crystal & symmetry & system & theory & result \\
\hline
tetragonal Cs₂AlH₄F & #123 & - & DFT (PBEsol) & E_onset (α = 10 μm⁻¹) 4.191 eV; optical reflectance for 589 nm light 8.926 %; 589 nm refractive index 1.852; imaginary part of the refractive index at 589 nm 0.000; 193 nm refractive index 2.005; imaginary part of the refractive index at 193 nm 0.748 \\
hexagonal Sc₂NiAs₂ & #194 & - & DFT (r2SCAN) & ⟨q_Bader⟩(Sc) 1.65 e; ⟨q_Bader⟩(Ni) -0.44 e; ⟨q_Bader⟩(As) -1.43 e \\
trigonal MoReOsC & #156 & - & DFT (r2SCAN) & E_form -0.06 eV/atom \\
orthorhombic KYMnS₃ & #63 & - & hybrid DFT (HSE06) & computed band gap Eg 3.08 eV \\
trigonal SrGaSn & #156 & - & DFT (LDA) & magnetic moment per atom 0.00 μB/atom \\
triclinic CaMn₂NbO₆ & #1 & - & DFT (PBEsol) & atomic volume 11.5 Å3/atom \\
rhombohedral CaAl₂As₂O₇ & #155 & - & DFT (r2SCAN) & electron effective mass for density of states calculations 4.7 mₑ; conduction band effective density of states Nc at 300 K 2.5e+20 per cm³; energy separation between the two lowest conduction bands 0.87 eV; hole effective mass 8.9 mₑ; hole DOS effective mass 16 mₑ; effective density of states at the valence band edge at 300 K 1.6e+21 per cm³ \\
tetragonal Ru₄ZnAl₅ & #123 & - & DFT (r2SCAN) & ⟨q_Bader⟩(Ru) -2.25 e; ⟨q_Bader⟩(Zn) -0.62 e; ⟨q_Bader⟩(Al) 1.92 e \\
tetragonal EuNi₂Si₂N & #139 & - & DFT (r2SCAN) & g(EF) 0.36 per eV per atom \\
monoclinic RuSbTe & #4 & (001) surface plane, Te termination above Sb, from the bulk band edges & hybrid DFT (HSE06) & surface EA 3.50 eV \\
orthorhombic TbNiC₂ & #38 & - & DFT (r2SCAN) & interband contribution to ε2 at 0.5 eV 3.8; interband contribution to ε2 at 0.75 eV 4.5; interband contribution to ε2 at 1 eV 5.3; interband contribution to ε2 at 1.25 eV 6.7; interband contribution to ε2 at 1.5 eV 11; interband contribution to ε2 at 2 eV 17 \\
monoclinic Rb₂Cr₂US₆ & #12 & - & r2SCAN+rVV10 & occupation n_4p per Rb atom 6.0; band center ε_4p − E_VBM of occupied Rb states -11.86 eV; occupation n_3d per Cr atom 4.7; band center ε_3d − E_VBM of occupied Cr states -2.79 eV; occupation n_6d per U atom 2.4; occupation n_5f per U atom 2.9 \\